Computed values

Cu2MgSiTe3Se [Cm] was studied in r²SCAN+rVV10, where its net moment per formula unit equals 0.00 μB.